Calculated properties

crystal, symmetry, case, theory, remark, surface energy [J/m²]
BaSr2AlO4F, I4/mcm, "(112) surface, ending in half a plane of Al2F2 over O", r²SCAN, -, 1.09
Ta2Cr3Si (10-13), #194, no spin, r²SCAN+rVV10, -, 3.71
VRh (0 1 0), #65, Rh termination above 2 V, r²SCAN, -, 2.90
pseudocubic Si3P4 (1 1 1), #215, -, r²SCAN, may be polar, 0.96
VMnGa5 (0 1 0), #65, -, r²SCAN, -, 1.27
NaCu3Te2 (11-20), #160, -, r²SCAN+rVV10, -, 0.43
ZrMoN2 (0 1 0), #62, 6.1 Å film, PET-MAD-S 1.6 (machine-learned potential), -, 2.47
Y6Fe2Ga (0 1 0), #71, -, r²SCAN, -, 1.18
La2GdO3 (1 3 0), #71, -, r²SCAN, -, 0.89
ZrAu3 (0 2 1), #59, ZrAu3 termination above ZrAu3, r²SCAN, -, 1.16
Ag8Cd16Ga7AsS32, Cm, (110) surface, r²SCAN, -, 0.34
InSbS3 (0 0 1), #62, S termination above Sb, r²SCAN+rVV10, -, 0.21
ordered Mg0.5Cd0.5Se (0 1 0), #8, 6.4 Å film, HSE, -, 0.42
TiMoN2 (0 1 2), #59, -, r²SCAN, -, 2.20
Zn5In4As4Te5 (1 1 0), #36, -, r²SCAN+rVV10, -, 0.51
NbNiAl2 (1 0 0), #119, 7.5 Å film, MS1, doubtful: it includes the strain energy of another functional's geometry, 1.93
Y5Ge3O (0001), #193, half a layer of Y2O termination above Y3Ge3, r²SCAN, -, 1.19
wurtz-stannite Ag2HgGeS4 (2 3 0), -, -, r²SCAN, perhaps lowered by a distortion, 0.25
Mg4Pt2Ag (10-11), #166, 11.5 Å film, HSEsol, doubtful: it includes the strain energy of another functional's geometry, 1.32
CoNiCu3 (1 1 0), #107, 5.3 Å film, r²SCAN+rVV10, doubtful: it includes the strain energy of another functional's geometry, 2.34
ordered TiCoIrGa0.5Al0.5 (0 0 1), #115, half a layer of TiGa termination above CoIr, r²SCAN, -, 2.80
Rb3NbTe2Se2 (1 1 0), #62, -, r²SCAN+rVV10, -, 0.27
UCuGa (0001), #194, half a layer of U termination above CuGa, r²SCAN, -, 1.39
C6H3B3F9K3, P-1, "(001) surface, ending in F over F and B", r²SCAN+rVV10, -, 0.25